B3LYP run on In2Na2S6Si (space group No. 9) finished: cell volume V (44 atoms) = 1175 Å³
DFT-PBEsol run on Li2Na2OSe (space group No. 160) finished: cell volume V (hexagonal axes, 18 atoms) = 297.6 Å³, volume per atom = 16.53 Å³
DFT (r2SCAN) run on Co2Ga3Li (space group No. 164) finished: cell volume V = 71.94 Å³, number of atoms in the cell = 6
DFT (r2SCAN) run on Ag3Au3Sn2 (space group No. 187) finished: cell volume V (Z = 1) = 151.8 Å³